Experiment gives TlI (Cmcm) a formation enthalpy of -29.7 kcal/mol (298 K).
Task: estimate the r2SCAN+rVV10 result for cubic thallous iodide.
Answer: E_f -0.71 eV atom⁻¹

Q: What does r2SCAN+U give for Ca2MnTiO6 (space group P21/c)?
A: The E_f is -3.01 eV atom⁻¹.

Q: What does r²SCAN give for Mn₄OsIr₂Ga (space group P4/mmm, #123)?
A: The E_f is -0.36 eV atom⁻¹.

Q: What does GGA-PBEsol give for RbKAuBi (space group Ama2, #40)?
A: The E_f is -0.38 eV atom⁻¹.